DFT results

Compound  Symmetry  Case  Theory  Remark  Result
LiIBr2  R-3m  -  r2SCAN  -  orientationally averaged effective hole mass (harmonic average) 1.061 m_e
Hf₂GeN  P6₃/mmc, no. 194  (202̄1) facet  r2SCAN  -  E_surf 1.62 J m⁻²
rock-salt BaS  -  K_{Ba} center  r2SCAN+rVV10 with HSE06 band edges  further charges may be stable  ZPL (e⁻ capture at q = 0) 2.64 eV; d_FC (electron capture, initial charge state 0) 0.45 eV; mean phonon energy ħω for electron capture at q = 0 20 meV; lower limit on the Huang–Rhys factor for electron capture by a center of charge 0 22.3; configuration-coordinate crossing-point barrier for electron capture by the 0 charge state 2.66 eV; PL peak position for radiative electron capture by the 0 charge state 2.19 eV
BeZn₂CdSeTe₃  Pm, no. 6  -  PBEsol  -  lowest optical-branch frequency at the BZ center (negative for an imaginary mode) 35.36 cm^-1
Ca₂CoRhSn₄  Amm2, no. 38  (100) facet, top layer half a plane of Sn, then CaRh  r2SCAN  -  E_vac − E_F 3.88 eV
CsPdGaF₆  P312, no. 149  -  HSE06  -  theoretical band gap E_g 4.23 eV
BiFeO₄  I4₁md, no. 109  -  r2SCAN+U  -  shear modulus G 75.5 GPa; modulus of elasticity in tension 197 GPa; ν 0.31; mass density 7.49 g/cm3; inverse volume compressibility 166 GPa; universal anisotropy 1.8
LaMg3Pd2  P6/mmm  (10-10) surface  r2SCAN  -  E_surf 0.90 J m⁻²